Computed values

According to PBE0, V5Ge3 (space group I4/mcm) has a spin moment of V of 1.87 μB.